Simulation summary

Compound & Space group & Functional & Atomic volume [Å3/atom] \\
\hline
erbium aluminate & Pnma & DFT-r2SCAN & 10.0 \\